DFT results

[r²SCAN] La2Hf2O7 pyrochlore: calculated direct gap E_g,dir with spin-orbit coupling included = 4.84 eV
[r2SCAN+rVV10] SnB2O3F2 (P31m): calculated direct gap E_g,dir with spin-orbit coupling included = 5.14 eV
[r2SCAN+rVV10] monoclinic SrPbSiS4 (P21/m): calculated direct gap E_g,dir with spin-orbit coupling included = 2.64 eV
[r²SCAN] BaLa2WO7 (P21/c): calculated direct gap E_g,dir with spin-orbit coupling included = 3.40 eV
[r2SCAN+rVV10] monoclinic C4H14I6N2Pb (P21/c): calculated direct gap E_g,dir with spin-orbit coupling included = 1.70 eV
[r2SCAN+rVV10] Rb3AuBrCl (P21/m): calculated direct gap E_g,dir with spin-orbit coupling included = 3.34 eV
[r2SCAN+rVV10] monoclinic lithium barium thorium selenide Li2Ba2ThSe5 (C2/m): calculated direct gap E_g,dir with spin-orbit coupling included = 2.04 eV
[r²SCAN] ilmenite NaBiO3 (R-3): calculated direct gap E_g,dir with spin-orbit coupling included = 1.88 eV
[r²SCAN] CaTa2O6 (C2/m): calculated direct gap E_g,dir with spin-orbit coupling included = 4.74 eV
[r²SCAN] tetragonal calcium magnesium mercury fluoride CaMgHgF6 (P42nm): calculated direct gap E_g,dir with spin-orbit coupling included = 3.81 eV
[r²SCAN] antiperovskite Ca3BiN: calculated direct gap E_g,dir with spin-orbit coupling included = 0.39 eV
[r2SCAN+rVV10] rhombohedral Ca2PI (R-3m): calculated direct gap E_g,dir with spin-orbit coupling included = 2.17 eV
[r2SCAN+rVV10] monoclinic sodium lithium thallium iodide NaLiTl2I4 (P2/m): calculated direct gap E_g,dir with spin-orbit coupling included = 2.76 eV
[r2SCAN+rVV10] RbHgInBr4 (C2/m): calculated direct gap E_g,dir with spin-orbit coupling included = 2.07 eV
[r2SCAN+rVV10] tetragonal MgSnGeBr6 (P42nm): calculated direct gap E_g,dir with spin-orbit coupling included = 2.55 eV
[r2SCAN+rVV10] SrCa2Po3 (Immm): calculated direct gap E_g,dir with spin-orbit coupling included = 1.64 eV
[r²SCAN] monoclinic cesium lanthanum actinium oxide Cs2LaAcO4 (P2/m): calculated direct gap E_g,dir with spin-orbit coupling included = 2.52 eV
[r2SCAN+rVV10] monoclinic potassium gold aluminum chloride K2AuAlCl6 (C2): calculated direct gap E_g,dir with spin-orbit coupling included = 4.26 eV
[r2SCAN+rVV10] rhombohedral CaAcPTe (R3m): calculated direct gap E_g,dir with spin-orbit coupling included = 1.65 eV
[r2SCAN+rVV10] monoclinic K2PtI4Cl2 (C2/m): calculated direct gap E_g,dir with spin-orbit coupling included = 0.89 eV
[r2SCAN+rVV10] Li2Ge3I8 (C2/m): calculated direct gap E_g,dir with spin-orbit coupling included = 2.37 eV
[r2SCAN+rVV10] orthorhombic Cs4Au2HI (Cmcm): calculated direct gap E_g,dir with spin-orbit coupling included = 2.41 eV
[r2SCAN+rVV10] monoclinic sodium calcium uranium sulfide Na2Ca2US6 (C2/m): calculated direct gap E_g,dir with spin-orbit coupling included = 1.12 eV
[r2SCAN+rVV10] K2Cu2HgBr6 (C2/m): calculated direct gap E_g,dir with spin-orbit coupling included = 0.39 eV
[r2SCAN+rVV10] monoclinic Al2S2ICl (Cm): calculated direct gap E_g,dir with spin-orbit coupling included = 2.23 eV
[r²SCAN] rhombohedral lithium tin sulfide Li4Sn3S8 (R-3m): calculated direct gap E_g,dir with spin-orbit coupling included = 1.35 eV
[r²SCAN] monoclinic Hf2(PO4)2(SO4) (Cc): calculated direct gap E_g,dir with spin-orbit coupling included = 5.65 eV
[r2SCAN+rVV10] PbCPH6Cl3 (Pm): calculated direct gap E_g,dir with spin-orbit coupling included = 1.62 eV
[r2SCAN+rVV10] tetragonal copper indium aluminum telluride Cu2InAlTe4 (I-42m): calculated direct gap E_g,dir with spin-orbit coupling included = 0.50 eV
[r2SCAN+rVV10] triclinic C18H34N4O10U (P-1): calculated direct gap E_g,dir with spin-orbit coupling included = 2.01 eV